{"formula": "gamma-Ge3N4", "sg": "Fd-3m", "case": "As on Ge's site, site 16d at 0.5 0.5 0.5, in equilibrium with the phases into which the crystal would decompose", "xc": "r²SCAN with HSE06 band edges", "defect formation energy E^f for a mid-gap Fermi level [eV]": 1.35}
{"formula": "2H-copper scandium oxide", "sg": "P63/mmc", "case": "Va_Sc, at the allowed chemical potentials that minimize its formation energy", "xc": "r²SCAN with HSE06 band edges", "remark": "further charges may be stable", "defect formation energy E^f for a mid-gap Fermi level [eV]": 1.32}
{"formula": "orthorhombic Sr2ZrO4", "sg": "Pbam", "case": "Va_O, 4g site at (0.21, 0.05, 0), under growth conditions most favorable to the defect", "xc": "r²SCAN with HSE06 band edges", "remark": "further charges may be stable", "defect formation energy E^f for a mid-gap Fermi level [eV]": -1.43}
{"formula": "BaInGaF6", "sg": "P3m1", "case": "interstitial F, in the growth that favours it most", "xc": "r²SCAN with HSE06 band edges", "defect formation energy E^f for a mid-gap Fermi level [eV]": 1.25}
{"formula": "tetragonal AgIn5Se8", "sg": "P-42m", "case": "Sn_In, 4m position, fractional coordinates 0, 0.5, 0.25, growth conditions minimizing the defect's E_f", "xc": "r²SCAN+rVV10 with HSE06 band edges", "defect formation energy E^f for a mid-gap Fermi level [eV]": 0.30}
{"formula": "tetragonal AgIn2AsS2", "sg": "I-4m2", "case": "N_S, at the allowed chemical potentials that minimize its formation energy", "xc": "r²SCAN+rVV10 with HSE06 band edges", "remark": "further charges may be stable", "defect formation energy E^f for a mid-gap Fermi level [eV]": 3.30}
{"formula": "cubic Ba2DySbO6", "sg": "Fm-3m", "case": "Va_Sb, at the allowed chemical potentials that minimize its formation energy", "xc": "r²SCAN with HSE06 band edges", "defect formation energy E^f for a mid-gap Fermi level [eV]": 4.27}
{"formula": "2H-SnS2", "sg": "P-3m1", "case": "N on S's site, in the growth that favours it most", "xc": "r²SCAN+rVV10 with HSE06 band edges", "remark": "further charges may be stable", "defect formation energy E^f for a mid-gap Fermi level [eV]": 3.21}
{"formula": "Y4C7", "sg": "P21/c", "case": "B on C's site, site 4e at 0.3 0.65 0.24, in the growth that favours it most", "xc": "r²SCAN with HSE06 band edges", "remark": "further charges may be stable", "defect formation energy E^f for a mid-gap Fermi level [eV]": 0.71}
{"formula": "moskvinite-(Y) (KNa2YSi6O15)", "case": "Zr_Y, at the allowed chemical potentials that minimize its formation energy", "xc": "r²SCAN with HSE06 band edges", "remark": "further charges may be stable", "defect formation energy E^f for a mid-gap Fermi level [eV]": -1.08}
{"formula": "2H-tungsten diselenide", "sg": "P63/mmc", "case": "Cr_W, at the allowed chemical potentials that minimize its formation energy", "xc": "r²SCAN+rVV10 with HSE06 band edges", "defect formation energy E^f for a mid-gap Fermi level [eV]": 0.87}
{"formula": "Ag2BeGeS4", "sg": "I-4", "case": "Fe on Ge's site, in the growth that favours it most", "xc": "r²SCAN with HSE06 band edges", "remark": "further charges may be stable", "defect formation energy E^f for a mid-gap Fermi level [eV]": 0.44}
{"formula": "Zn4SeS3", "sg": "P-43m", "case": "S on Se's site, in the growth that favours it most", "xc": "r²SCAN with HSE06 band edges", "defect formation energy E^f for a mid-gap Fermi level [eV]": -0.05}
{"formula": "half-Heusler ScAuSn", "sg": "F-43m", "case": "Sc_Au, at the allowed chemical potentials that minimize its formation energy", "xc": "r²SCAN with HSE06 band edges", "remark": "further charges may be stable", "defect formation energy E^f for a mid-gap Fermi level [eV]": 3.62}
{"formula": "cubic Li2PtH6 (lithium hexahydridoplatinate(IV))", "sg": "Fm-3m", "case": "Zn_Li, assuming phase equilibrium with the bulk decomposition products", "xc": "r²SCAN with HSE06 band edges", "defect formation energy E^f for a mid-gap Fermi level [eV]": 1.02}
{"formula": "Na2BeSiO4", "sg": "P21/c", "case": "N on O's site, site 4e at 0.44 0.17 0.93, in the growth that favours it most", "xc": "r²SCAN with HSE06 band edges", "remark": "further charges may be stable", "defect formation energy E^f for a mid-gap Fermi level [eV]": 1.98}
{"formula": "tetragonal Sr2CuGaO3S", "sg": "P4/nmm", "case": "N_S, at the allowed chemical potentials that minimize its formation energy", "xc": "r²SCAN with HSE06 band edges", "defect formation energy E^f for a mid-gap Fermi level [eV]": 3.27}
{"formula": "TiSnO3", "sg": "P21/m", "case": "interstitial H, in the growth that favours it most", "xc": "r²SCAN+rVV10 with HSE06 band edges", "remark": "further charges may be stable", "defect formation energy E^f for a mid-gap Fermi level [eV]": 1.07}
{"formula": "cubic ordered Ga0.25Al0.75As", "sg": "P-43m", "case": "O_As, at the allowed chemical potentials that minimize its formation energy", "xc": "r²SCAN with HSE06 band edges", "defect formation energy E^f for a mid-gap Fermi level [eV]": 2.61}
{"formula": "monoclinic GeIrSe", "sg": "P21", "case": "O_Se, lattice site 2a (0.34 0.26 0.94), growth environment most favourable for its incorporation", "xc": "r²SCAN with HSE06 band edges", "defect formation energy E^f for a mid-gap Fermi level [eV]": 1.94}
{"formula": "orthorhombic Ba(NO3)Cl", "sg": "Pnma", "case": "K_Ba, assuming phase equilibrium with the bulk decomposition products", "xc": "r²SCAN with HSE06 band edges", "remark": "further charges may be stable", "defect formation energy E^f for a mid-gap Fermi level [eV]": 1.08}
{"formula": "tetragonal ZnIn2SnP4", "sg": "I-42m", "case": "Al_Sn, at the allowed chemical potentials that minimize its formation energy", "xc": "r²SCAN with HSE06 band edges", "defect formation energy E^f for a mid-gap Fermi level [eV]": 0.18}
{"formula": "tetragonal Mg2B24C", "sg": "P-4n2", "case": "P_C, at the allowed chemical potentials that minimize its formation energy", "xc": "r²SCAN with HSE06 band edges", "defect formation energy E^f for a mid-gap Fermi level [eV]": 1.26}
{"formula": "monoclinic Cu2HgSiTe3Se", "sg": "Cm", "case": "Te_Se, at the allowed chemical potentials that minimize its formation energy", "xc": "r²SCAN+rVV10 with HSE06 band edges", "defect formation energy E^f for a mid-gap Fermi level [eV]": -0.03}
{"formula": "monoclinic SrCa5O6", "sg": "C2/m", "case": "Li_Ca, 4h site at (0, 0.17, 0.5), under the most favorable growth conditions for the defect", "xc": "r²SCAN with HSE06 band edges", "remark": "further charges may be stable", "defect formation energy E^f for a mid-gap Fermi level [eV]": -0.10}
{"formula": "cubic HfS2 (hafnium disulfide)", "sg": "Fd-3m", "case": "Eu_Hf, at the allowed chemical potentials that minimize its formation energy", "xc": "r²SCAN with HSE06 band edges", "remark": "further charges may be stable", "defect formation energy E^f for a mid-gap Fermi level [eV]": 1.53}
{"formula": "K2LiGaF6", "sg": "Fm-3m", "case": "O on F's site, in the growth that favours it most", "xc": "r²SCAN with HSE06 band edges", "defect formation energy E^f for a mid-gap Fermi level [eV]": 1.79}
{"formula": "tetragonal CuIn2PS2", "sg": "I-4m2", "case": "Va_Cu, at the allowed chemical potentials that minimize its formation energy", "xc": "r²SCAN with HSE06 band edges", "defect formation energy E^f for a mid-gap Fermi level [eV]": 0.78}
{"formula": "Ca4TiN4", "sg": "P-1", "case": "interstitial N, in the growth that favours it most", "xc": "r²SCAN with HSE06 band edges", "defect formation energy E^f for a mid-gap Fermi level [eV]": 1.52}
{"formula": "InSb (indium antimonide)", "case": "Mg_In, at the allowed chemical potentials that minimize its formation energy", "xc": "r²SCAN+rVV10 with HSE06 band edges", "defect formation energy E^f for a mid-gap Fermi level [eV]": 0.41}
{"formula": "3R-gallium selenide", "case": "F_Se, lattice site 3a (0 0 0.29), growth environment most favourable for its incorporation", "xc": "r²SCAN+rVV10 with HSE06 band edges", "defect formation energy E^f for a mid-gap Fermi level [eV]": 1.65}
{"formula": "BaCa2MgSi2O8", "sg": "P-3", "case": "Mg vacancy, in the growth that favours it most", "xc": "r²SCAN with HSE06 band edges", "defect formation energy E^f for a mid-gap Fermi level [eV]": 0.07}